Simulation summary

Ag2TeS3 (Cc), Nb on Te's site; r2SCAN with HSE06 band edges; free-to-bound emission linewidth at 300 K (electron capture in charge state +1): 0.36 eV